DFT results

Formula, Symmetry, Method, Result, lab value
Hf-Mo-Ir compound Hf2MoIr, P4/mmm, r2SCAN, shear modulus 83.9 GPa; Young's modulus 221 GPa; Poisson ratio 0.31; density 15.3 g/cm³; hydrostatic bulk modulus 198 GPa; universal anisotropy index 0.19, -
SrRh2Sb2 (strontium rhodium antimonide), C2/m, r2SCAN, shear modulus 32.7 GPa; Young's modulus 85.7 GPa; Poisson ratio 0.31; density 7.71 g/cm³; hydrostatic bulk modulus 72.1 GPa; universal anisotropy index 0.88, -
CdZnInOF5, P21/c, r2SCAN+rVV10, shear modulus 25 GPa; Young's modulus 66 GPa, -
Ba2LaInSe5 (barium lanthanum indium selenide), Cmc2_1, r2SCAN+rVV10, shear modulus 20.6 GPa; Young's modulus 52.3 GPa; Poisson ratio 0.27; density 5.52 g/cm³; hydrostatic bulk modulus 37.0 GPa; universal anisotropy index 0.77, -
Nb-Mn-Co compound Nb2MnCo3, P6_3/mmc, r2SCAN, shear modulus 72 GPa, -
Fe-Pt compound Fe7Pt6, R-3m, r2SCAN, shear modulus 61.1 GPa; Young's modulus 167 GPa; Poisson ratio 0.37; density 14.7 g/cm³; hydrostatic bulk modulus 210 GPa; universal anisotropy index 0.97, -
Sr2AuN (strontium gold nitride), Cmcm, r2SCAN, shear modulus 25 GPa; Young's modulus 64 GPa, -
Mo2Ti3Sc5B14C3, P3m1, r2SCAN, shear modulus 212 GPa; Young's modulus 488 GPa, -
Mg-Pd-Ag compound Mg2Pd5Ag, I4/mmm, r2SCAN, shear modulus 41.1 GPa; Young's modulus 112 GPa; Poisson ratio 0.36; density 9.22 g/cm³; hydrostatic bulk modulus 134 GPa; universal anisotropy index 2.5, -
PdGeS3, C2/m, r2SCAN+rVV10, shear modulus 14.4 GPa; Young's modulus 37.0 GPa; Poisson ratio 0.29; density 4.27 g/cm³; hydrostatic bulk modulus 23.1 GPa; universal anisotropy index 5.1, PdGeS3 (monoclinic): density = 4.298 g/cm³ (X-ray density)
Y-Ni-Al compound Y2Ni2Al, Immm, r2SCAN, shear modulus 37.1 GPa; Young's modulus 98.7 GPa; Poisson ratio 0.33; density 5.73 g/cm³; hydrostatic bulk modulus 95.6 GPa; universal anisotropy index 0.60, -
ScS (scandium sulfide), P6_3/mmc, r2SCAN, shear modulus 68 GPa; Young's modulus 167 GPa, -
Ca2MgIr2In3, Cm, r2SCAN, shear modulus 31.6 GPa; Young's modulus 82.1 GPa; Poisson ratio 0.30; density 7.76 g/cm³; hydrostatic bulk modulus 67.3 GPa; universal anisotropy index 0.89, -
orthorhombic Ag2SO4, Fddd, r2SCAN, shear modulus 11 GPa; Young's modulus 31 GPa, -
ZrRu3B2 (zirconium ruthenium boride), P6/mmm, r2SCAN, shear modulus 120 GPa; Young's modulus 313 GPa; Poisson ratio 0.30; density 9.16 g/cm³; hydrostatic bulk modulus 267 GPa, -
Co2C, Pnnm, r2SCAN, shear modulus 115 GPa; Young's modulus 298 GPa; Poisson ratio 0.30; density 7.98 g/cm³; hydrostatic bulk modulus 245 GPa; universal anisotropy index 0.27, density = 7.76 g/cm³
Sc-Pt-Cu-Ag compound Sc4PtCu2Ag, R-3m, r2SCAN, shear modulus 40.1 GPa; Young's modulus 107 GPa; Poisson ratio 0.33; density 7.07 g/cm³; hydrostatic bulk modulus 106 GPa; universal anisotropy index 0.22, -
Ag2MgSnS4 (silver magnesium tin sulfide), P-42m, r2SCAN, shear modulus 15.3 GPa; Young's modulus 42.2 GPa; Poisson ratio 0.38; density 4.24 g/cm³; hydrostatic bulk modulus 57.2 GPa; universal anisotropy index 1.1, -
MgCN2, R-3m, r2SCAN+rVV10, shear modulus 27 GPa; Young's modulus 76 GPa, -
Cr8InCd3AsSe3S12, Pm, r2SCAN, shear modulus 33 GPa; Young's modulus 89 GPa, -
CaY2VO6 (calcium yttrium vanadium oxide), P1, r2SCAN+U, shear modulus 62.3 GPa; Young's modulus 162 GPa; Poisson ratio 0.30; density 4.66 g/cm³; hydrostatic bulk modulus 129 GPa; universal anisotropy index 0.35, -
Fe-Sn compound FeSn2, C2/m, r2SCAN, shear modulus 24.2 GPa; Young's modulus 63.7 GPa; Poisson ratio 0.32; density 7.61 g/cm³; hydrostatic bulk modulus 54.3 GPa; universal anisotropy index 0.97, -
KNdTi2O6 (potassium neodymium titanium oxide), Fm-3m, r2SCAN+rVV10, shear modulus 123 GPa; Young's modulus 306 GPa, -
NaPb2BiO6, R3, r2SCAN, shear modulus 43 GPa; Young's modulus 112 GPa, -